Simulation summary

Crystal  Symmetry  Method  Unit cell volume (Z = 2) [Å³]
tetragonal Au8Hf  I4/mmm  DFT-PBEsol  312.8